Calculations on substitutional Mn on the Ga site complexed with substitutional Ca on the Ga site in gallium nitride (GaN) with HSE yield an association energy (Ca_Ga⁰ + Mn_Ga⁺¹ → (Ca_Ga-Mn_Ga)⁺¹, positive = bound) of 1.21 eV, an association energy (Ca_Ga⁻¹ + Mn_Ga⁺¹ → (Ca_Ga-Mn_Ga)⁰, positive = bound) of 0.85 eV, an association energy (Ca_Ga⁻¹ + Mn_Ga⁰ → (Ca_Ga-Mn_Ga)⁻¹, positive = bound) of 0.37 eV and an association energy (Ca_Ga⁻¹ + Mn_Ga⁻¹ → (Ca_Ga-Mn_Ga)⁻², positive = bound) of -0.46 eV.
With r²SCAN, we obtain for CaFe3N3 (P21/m) an elastic stiffness C46 of 11.9 GPa.
With r2SCAN shifted to the HSE06 gap, we obtain for indium antimonate (InSbO4) (P21/c, #14) a theoretical absorption onset energy minus bandgap of 0.61 eV, a lowest photon energy with direct absorption coefficient α_dir ≥ 10 μm⁻¹ of 4.65 eV, a direct absorption coefficient at 589 nm of 0.00 per μm and an ideal solar conversion efficiency of a 0.5 micron thick PV cell without phonon-assisted absorption of 1.7 %.
With HSE, we obtain for shcherbinaite (vanadium pentoxide) (+4.5% uniaxial deformation along [010]) (remark: doubtful: it relaxed to a cell whose proportions differ from the given one's by over 8%) a wavenumber of the lowest-lying optical phonon at the Brillouin zone centre (negative if imaginary) of 65.25 cm-1.